Computed values

compound; space group; theory; formation energy [eV/atom]
TaTiW2; P4/mmm; PBE; 0.00
TiRhAs; Pnma; r2SCAN+rVV10; -0.98